First-principles data

CrPTi in No. 189 / DFT-r2SCAN / unit cell volume (9 atoms) 113.9 Å³